Compound & Symmetry & Method & Remark & Total spin moment [μB per formula unit] \\
\hline
WCoIrRh & I4̄m2 & DFT (PBEsol) & another spin order may be lower & 1.47 \\
Cd₄LaGd₃Pd₈ & Pm3̄m & DFT (PBEsol) & another spin order may be lower & 21.52 \\
Mn2FeGe & P4/mmm & DFT (PBEsol) & other calculations of this phase find no net moment & 5.81 \\
Pb₁₄GdAgS₁₆ & R3̄m & r2SCAN+rVV10 & the magnetic order is undecided & 7.00 \\
Cs₂PdC₂ & P3̄m1 & r2SCAN+rVV10 & - & 0.00 \\
LiCaCuF₆ & P3̄1c & r2SCAN meta-GGA & the magnetic order is undecided & 2.00 \\
Hg₃VS₂F₆ & C2/m & r2SCAN+U+rVV10 & - & 1.00 \\
WAl4 & Cm & DFT-LDA & - & 0.00 \\
HfSnN₂ & R3m & optB86b-vdW & - & 0.00 \\
chlorargyrite (silver monochloride) & - & r2SCAN meta-GGA & - & 0.00 \\
Al₂BiSb & P4̄m2 & r2SCAN meta-GGA & - & 0.00 \\
Ba2BiCu3O6 & P4/mmm & r2SCAN+U & - & 0.00 \\
Ba₂NiFeO₆ & P4/mmm & r2SCAN meta-GGA & - & 5.03 \\
Lu₃Cr₁₃B₂ & P6/mmm & DFT (PBE) & - & 0.00 \\
Zn₂Be₂Se₃S & Pmn2₁ & r2SCAN meta-GGA & - & 0.00 \\
Fe2PtCu2Ni2 & C2/m & r2SCAN meta-GGA & another spin order may be lower & 7.69 \\
Sr₂Fe₃O₆Se & I4̄2m & HSE06 hybrid DFT & - & 0.00 \\
chalcopyrite BeGeAs₂ & - & r2SCAN meta-GGA & - & 0.00 \\
Nb₂Mo₃O₁₃Cl₂ & Pm & r2SCAN+rVV10 & - & 0.00 \\
ThFe2 & Fd-3m & r2SCAN meta-GGA & - & 3.76 \\
SnVO4 & Cmmm & HSE06 hybrid DFT & the magnetic order is undecided & 1.00 \\
ReWS₃Se & P3m1 & LDA (VWN) & - & 0.41 \\
La15Cu16O45(BO3) & Cm & r2SCAN+U & - & 0.00 \\
Mn8Ge & I4/mmm & r2SCAN meta-GGA & the magnetic order is undecided & 0.00 \\